V₂OF₈ (P2/c) was studied in r2SCAN+rVV10, where its hole eff. mass (b direction) equals 12 mₑ, its hole effective mass at 8 degrees from the crystallographic a direction equals 21 mₑ and its hole effective mass at 8 degrees from the direction perpendicular to the ab plane equals 49 mₑ.